Compound  Space group  Functional  Interband ε2 (0.5 eV)  Interband ε2 (0.75 eV)  Interband ε2 (1 eV)  Interband ε2 (1.25 eV)  Interband ε2 (1.5 eV)  Interband ε2 (2 eV)
rhombohedral Y₈AuTe₄Se₃  No. 166  r²SCAN+rVV10  32  36  22  13  9.0  6.8